DFT results

Formula & Space group & Method & Formation energy relative to the convex hull [meV/atom] & Crystal binding energy relative to isolated atoms [eV per atom] & Electronic DOS g(E$_F$) [per eV per atom] & Sommerfeld parameter γ from the bare DOS at E$_F$ [mJ/(mol K²)] & Density ρ [g/cc] & Heat of formation with spin-orbit effects included [eV per atom] \\
\hline
Ca$_2$Pt$_4$Zn$_3$Ga & P-4m2 & r2SCAN meta-GGA & 38 & 4.22 & 0.33 & 7.7 & 10.12 & -0.777 \\